compound & symmetry & theory & remark & K/G & longitudinal wave velocity [km s⁻¹] & transverse elastic wave velocity v$_t$ [km s⁻¹] & Debye-averaged speed of sound [km s⁻¹] & Θ$_D$ [K] & lower limit of lattice thermal conductivity [W/mK] \\
\hline
BaZr3N4 & P63/mmc & r2SCAN & metallic, and in good metals electrons carry most of the heat & 1.54 & 7.12 & 4.20 & 4.66 & 578 & 1.5 \\
tetragonal La$_2$FeGa$_2$Ge$_4$ & I4/mmm & r2SCAN & metallic, and in good metals electrons carry most of the heat & 1.99 & 4.28 & 2.34 & 2.61 & 286 & 0.67 \\